First-principles data

- ZnGdAsO [P4/nmm], temperature: 300 K: r2SCAN phonon frequency below which 50% of the heat is carried for a grain size of 100 nm 77 cm⁻¹, phonon frequency below which 90% of the heat is carried for a grain size of 100 nm 386 cm⁻¹
- AlGaAu2Se4 [I-4]: r2SCAN+rVV10 hull distance 112 meV atom⁻¹, crystal binding energy relative to isolated atoms 3.59 eV/atom, ρ_calc 6.97 g cm⁻³, formation energy per atom including spin-orbit coupling -0.425 eV/atom
- RhGe4 [P3121]: r2SCAN real permittivity ε′ at 633 nm 14, imaginary part of the dielectric function at 633 nm 37
- Cu2Ca [P6/mmm]: r2SCAN compression modulus 59 GPa
- W4Cr2Al3C3 [C2/c]: r2SCAN size of the spin moment per chromium atom with spin-orbit interaction included 2.11 μB, total spin magnetic moment with spin-orbit coupling 4.33 μB per formula unit
- La6Ni6P17 [I-43m], (211) surface, ending in 2 P over P: r2SCAN WF 4.38 eV
- Bi3AsTe3S3 [R3m], (11-20) slab: the study of adsorption in HSE06+D4 (starting from r2SCAN+rVV10's structures) (remark: at this coverage) ΔE_ads of H (HSE06-D4) 0.46 eV
- YZrGa [P4/nmm]: r2SCAN EFG Vzz (Ga) -0.93 ×10²¹ V/m², (Vxx − Vyy)/Vzz at the Ga site 0.00, magnitude of the Ga quadrupole coupling constant 3.84 MHz, max. NQR freq. (Ga) 1.92 MHz